non-crystalline BSiOxNy (B:Si = 51:49, O:N = 70:30)
functional: r2SCAN+rVV10
remark: a learned potential made the glass
average Born effective charge of B: 2.11 e
average Born effective charge of N: -1.95 e
average Born effective charge of O: -1.67 e
average Born effective charge of Si: 3.21 e

82SiO2·6La2O3·8.7BaO·3.3K2O glass
functional: r2SCAN+rVV10
remark: a learned potential made the glass
average Born effective charge of Ba: 2.61 e
average Born effective charge of K: 1.21 e
average Born effective charge of La: 3.76 e
average Born effective charge of O: -1.74 e
average Born effective charge of Si: 3.20 e

amorphous Hf51Zr25Al14Ti10 oxide
functional: r2SCAN+rVV10
remark: a learned potential made the glass
average Born effective charge of Al: 3.05 e
average Born effective charge of Hf: 5.03 e
average Born effective charge of O: -2.47 e
average Born effective charge of Ti: 4.74 e
average Born effective charge of Zr: 5.11 e

85.7SnO2·9.7Al2O3·4.6In2O3 glass
functional: r2SCAN+rVV10
remark: a learned potential made the glass
average Born effective charge of Al: 2.97 e
average Born effective charge of In: 3.42 e
average Born effective charge of O: -2.04 e
average Born effective charge of Sn: 4.06 e